DFT results

At the r²SCAN+rVV10 level, AlN(10$\bar{1}$0) with a Na(110) overlayer, fit 2 shows a shortest distance across of 2.50 Å and an interface dipole of -0.663 eV.